## V2Pd8NiRu (C2/m), +2.4% uniaxial strain along [010]
r²SCAN results
a: 8.924 Å
cell parameter along the b axis: 8.382 Å
unit cell dimension c: 4.622 Å
mass density: 10.91 g/cm^3
mean NN distance: 2.654 Å
shortest center-to-vertex distance in the Pd coordination polyhedron: 2.639 Å

## orthorhombic CoIr2Ru (Pmmm, no. 47), ↑↑ spin arrangement
BEEF-vdW results
remark: doubtful
volume per atom: 13.6 Å3/atom

## rhombohedral Ca2BaSeO6 (R-3, no. 148)
HSE06 results
calculated bandgap: 4.63 eV

## hexagonal TiS (P-6m2, no. 187), biaxial ε_∥ = +1.6%, (11-20) plane
LDA results
electronic DOS in a window of about ±0.2 eV centered on the Fermi energy: 0.205 states/eV per atom
average electron speed at the Fermi level: 2.007 10⁵ m/s

## La2Ti2O7 (Cmc21), neutral O vacancy, site 4a at 0 0.38 0.81, O-rich
r²SCAN results
formation energy without structural relaxation: 6.31 eV

## monoclinic SiS2 (P21/c, no. 14)
Meep, on r²SCAN+rVV10 with the gap of HSE06 results
metalens zone efficiency at 532 nm: 41.9 %

## hexagonal VZr2Ta2N5 (P-6m2, no. 187)
r²SCAN results
ρ_ab (phonon-limited, 300 K): 34.97 μΩ·cm
phonon resistivity ρ_ph parallel to c at T = 300 K: 177.7 μΩ·cm
λ: 0.472
mean free path of electrons at 300 K: 4.209 nm

## orthorhombic Ti2CBi (Pmmn, no. 59)
r²SCAN+rVV10 results
plasma energy: 3.29 eV
rms electron group velocity at E_F: 4.57 ×10⁵ m/s
ρ_0λ product: 22.2 ×10⁻¹⁶ Ω m²
lowest plasma frequency ω_p: 1.46 eV
ω_p,max: 5.02 eV
resistivity × MFP along the best axis: 10.4 ×10⁻¹⁶ Ω m²

## triclinic AuZnF5 (P-1, no. 2), holes
r²SCAN with spin–orbit coupling results
maximum power factor per unit relaxation time (PF/τ) at 300 K: 16 ×10¹⁰ W/(m K² s)
maximum power factor per unit relaxation time (PF/τ) at 600 K: 29 ×10¹⁰ W/(m K² s)
maximum power factor per unit relaxation time (PF/τ) at 900 K: 34 ×10¹⁰ W/(m K² s)

## Mg2HfZrN4 (P2/m), electrons
HSE06 with spin–orbit coupling results
maximum power factor per unit relaxation time (PF/τ) at 300 K: 10 ×10¹⁰ W/(m K² s)
maximum power factor per unit relaxation time (PF/τ) at 600 K: 29 ×10¹⁰ W/(m K² s)
maximum power factor per unit relaxation time (PF/τ) at 900 K: 52 ×10¹⁰ W/(m K² s)

## Sr2MgPd4Ga3 (P-4m2)
r²SCAN results
bulk modulus: 80 GPa

## hexagonal Hf2S (10-10) contact on trigonal BiPO4 (0001)
r²SCAN+rVV10 with HSE06 band edges results
remark: this method failed a lab check: a barrier's change between two metals on one substrate
p-type barrier height: 3.82 eV

## monoclinic HgAg2GeSeS3 (Cm, no. 8)
HSE06 with spin–orbit coupling results
thermoelectric power of the undoped crystal along its lowest-resistivity direction at 600 K: -412 uV/K
thermoelectric power of the undoped crystal along its lowest-resistivity direction at 900 K: -282 uV/K
S (undoped, second-best conducting axis, 600 K): -802 uV/K
S (undoped, second-best conducting axis, 900 K): -522 uV/K
600 K undoped thermopower along the axis of third-highest σ: -694 uV/K
900 K undoped thermopower along the axis of third-highest σ: -460 uV/K

## tetragonal VTi (P4/nmm, no. 129)
r²SCAN results
color coordinate L*: 75
CIELAB a* (+ red, − green): -1
CIE b*: 1
CIELAB chroma C*: 2

## half-Heusler CoNbSb, (210) slab
r²SCAN results
surface energy γ: 1.34 J m-2

## orthorhombic Zn3Rb2SiP4 (Ibam, no. 72)
r²SCAN+rVV10 results
bulk modulus: 40 GPa